We ran r2SCAN on Ca₃ZrPd₄ (P4/mmm) and found that its first-neighbor distance r(Zr–Pd) is 2.82 Å and its first-neighbor distance r(Ca–Pd) is 3.01 Å. We ran Boltzmann equation in the hybrid HSE06 on In₂(CN₂)₃ (R-3c) and found that its wave-like tunneling fraction of κL at 300 K from the Boltzmann transport equation with HSE06 is 10.24 %, its ratio of maximum to minimum directional lattice thermal conductivity at 300 K from the Boltzmann transport equation with HSE06 is 1.95, its phonon thermal conductivity κph in the direction where it is lowest, from the Boltzmann equation with HSE06 at 300 K is 3.50 W/mK, its average fractional linewidth Γ/ω at T = 300 K from the HSE06 phonon BTE is 2.51 %, its average lattice thermal conductivity at 300 K from the Boltzmann transport equation (HSE06) is 4.60 W/mK and its isotropically averaged κph for 20 nm grains at 300 K at the HSE06 level is 2.36 W/mK. We ran r2SCAN on Li₅Cu₃Hf₂Ti₂O₁₂ (C2) and found that its B0 is 94 GPa. When RbZn₂I₅ (C2) is calculated with HISS+SOC, the electron band mass is 0.35 mₑ. We ran MACE-MPA-0 (machine-learned potential) on VMnRu₂ (P4/mmm) and found that its lowest zone-centre optic mode frequency (negative when imaginary) is 83.73 1/cm. We ran r2SCAN+rVV10 on AuIn₅Te₈ (C2) and found that its ω_max is 188 1/cm, its highest LO phonon frequency at Γ is 188 1/cm, its mean phonon frequency is 103 1/cm, its ΘD from the first moment of the phonon DOS is 198 K, its largest gap in the phonon spectrum is 16 1/cm and its energy of zero-point lattice vibrations is 19.2 meV per atom. We ran HSE06 on interstitial Sb in hexagonal antiperovskite Ba3SbN (P63/mmc) and found that its ε(+/−) − Ev is 0.44 eV and its Ec − ε(+/−) is 0.99 eV. We ran r2SCAN+U+rVV10 on CsKMnCl₄ (P2₁/m) and found that its mean Mn spin magnetic moment including the spin polarization it induces is 5 μB. When Sc₃Cu₄Zn₂ (C2/m) is calculated with r2SCAN, the average volume per atom is 15.9 A^3/atom. When C₄H₁₂O₃P₂ (C2/c) is calculated with r2SCAN+rVV10 shifted to the HSE06 gap, the refractive index in the long-wavelength limit is 1.58, the ε∞ is 2.49, the real part of the complex refractive index at 589 nm is 1.59, the long-wavelength birefringence is 0.016, the 589 nm birefringence is 0.017 and the V-number is 68. We ran r2SCAN on La2B3Br (P-6m2) and found that its position of the reflectivity dip is 510 nm and its reflectance at the dip is 35 %. When Cr₂FeRh₉ (P4/mmm) is calculated with r2SCAN, the magnetisation μ0M is 0.012 T and the spin polarisation at the Fermi level is -30 %.